Computed values

r2SCAN meta-GGA gives LiNi2Sn3 in P-6m2, No. 187 an E_f of -0.22 eV/atom. DFT (PBEsol) gives C3Hf2Ta in P-3m1, No. 164 an a-axis lattice constant of 3.213 Å, a length of lattice vector c of 7.883 Å, a ρ_calc of 13.52 g/cc and an average nearest-neighbour interatomic distance of 2.260 Å. DFT (PBEsol) predicts that Co4HfScSi4 in Cmmm, No. 65 has a longitudinal acoustic velocity (polycrystalline average) of 6.747 km/s, a polycrystalline transverse sound velocity of 3.816 km/s and a θD from the mean sound velocity of 536.0 K. Measurements on unstrained SnO2 (P42/mnm) find a band gap of 3.47 eV (298 K). DFT (PBE) gives rutile tin(IV) oxide in P4_2/mnm, No. 136 (ε_biax = -1.5% in the (001) plane) a calculated minimum vertical band gap of 1.140 eV.